First-principles data

r2SCAN with HSE06 band edges predicts that substitutional phosphorus on the silicon site (PSi) in Cu2CdSiTe2S2 [Fmm2] (defect formation energy minimized over growth conditions) has a formation energy with Fermi level at valence band top (charge +1) of 1.20 eV, a formation energy with Fermi level at valence band top (charge 0) of 1.96 eV and a formation energy with Fermi level at valence band top (charge -1) of 2.80 eV.

r2SCAN with HSE06 band edges predicts that substitutional boron on the silicon site (BSi) in lithium magnesium silicide (Li2MgSi) [P-43m] (defect formation energy minimized over growth conditions) has a formation energy with Fermi level at valence band top (charge 0) of 2.06 eV and a formation energy with Fermi level at valence band top (charge -1) of 2.07 eV.

r2SCAN+rVV10 with HSE06 band edges predicts that Sb on Ge's site in Cd2GeSiAs4 [I-4] (in the growth that favours it most) has a formation energy with Fermi level at valence band top (charge +1) of 0.21 eV, a formation energy with Fermi level at valence band top (charge 0) of 1.22 eV and a formation energy with Fermi level at valence band top (charge -1) of 2.44 eV.

r2SCAN+rVV10 with HSE06 band edges predicts that the hydrogen interstitial (H_i) in magnesium mercury cadmium selenide (MgHgCd2Se4) [I-42m] (defect formation energy minimized over growth conditions) has a formation energy with Fermi level at valence band top (charge +1) of 0.33 eV, a formation energy with Fermi level at valence band top (charge 0) of 1.92 eV and a formation energy with Fermi level at valence band top (charge -1) of 3.65 eV.